DFT results

According to MACE-MPA-0 (machine-learned potential), AgCu$_{2}$Sn [No. 11] has a unit cell volume (Z = 2) of 128.7 Å³. At the PET-OMat-S (machine-learned potential) level, Ga$_{4}$NPAs$_{2}$ [No. 160] shows a unit cell volume (hexagonal axes) of 478.6 Å³ and a number of atoms in the cell of 24. According to r2SCAN+rVV10, NaMnAs [No. 62] has a unit cell volume (Z = 4) of 233.2 Å³. According to MACE-MPA-0 (machine-learned potential), MgCN$_{2}$ [No. 194] has a unit cell volume (8 atoms) of 91.95 Å³ and a volume per atom of 11.49 Å³. According to LDA, Ca$_{5}$Cd [No. 123] has a unit cell volume (6 atoms) of 199.8 Å³ and a volume per atom of 33.30 Å³. According to PET-OMat-S (machine-learned potential), Al$_{6}$BP$_{7}$ [No. 160] has a unit cell volume (hexagonal axes, 42 atoms) of 823.6 Å³. According to PET-OMat-S (machine-learned potential), AgCu2Sb [P-6m2] has a unit cell volume (4 atoms) of 72.84 Å³. At the r2SCAN+SOC level, La$_{2}$Se$_{3}$ [No. 62] shows a unit cell volume of 568.4 Å³ and a number of atoms in the cell of 20. According to LDA, SnGe$_{4}$C [No. 156] has a unit cell volume (6 atoms) of 124.0 Å³. According to LDA, Nb$_{2}$Mn$_{2}$Ni$_{2}$AlGa [No. 115] has a unit cell volume of 100.9 Å³ and a number of formula units Z of 1. At the r²SCAN level, SrTaO$_{2}$N [No. 46] shows a unit cell volume of 265.2 Å³, a number of formula units Z of 4 and a volume per atom of 13.26 Å³. At the LDA level, CaF$_{2}$ [No. 225] shows a unit cell volume (12 atoms) of 150.6 Å³. According to r²SCAN, Ba2CdS3 [Pnma] has a unit cell volume of 682.0 Å³ and a number of atoms in the cell of 24. At the PBEsol level, BaSiSO$_{6}$ [No. 216] shows a unit cell volume of 375.3 Å³, a number of formula units Z of 4 and a volume per atom of 10.42 Å³. According to PET-OMat-S (machine-learned potential), WMoIrRh [No. 47] has a unit cell volume of 59.81 Å³ and a number of formula units Z of 1. At the r²SCAN level, Sc2ZrNiCu2Ga3 [Amm2] shows a unit cell volume (Z = 2) of 285.9 Å³.